BaAg4Sn in F-43m by r²SCAN → colour CIELAB (L*) 87, colour CIELAB (a*) 0.00, colour CIELAB (b*) 5, colour CIELAB (C*) 5
LaInSeS in Pm, No. 6 by HSE → density 5.940 g/cm³, mean distance to the nearest neighbour 2.757 Å, lattice constant a 4.147 Å, lattice constant b 4.388 Å, lattice constant c 5.927 Å, β of the conventional cell 109.0 °